{"formula": "Bi1 In1 S2", "sg": "C2/m, no. 12", "case": "at 1.5 GPa", "xc": "DFT (PBEsol)", "distance from sulfur to the furthest atom in its first coordination sphere [Å]": 2.740, "volume change [%]": -2.482}
{"formula": "Cd2 Mg2 S1 Te3", "sg": "Cm, no. 8", "case": "biaxial ε_∥ = -1.2%, (001) plane", "xc": "DFT (r2SCAN)", "distance from sulfur to the furthest atom in its first coordination sphere [Å]": 2.595, "lattice strain perpendicular to the (001) planes [%]": 1.447}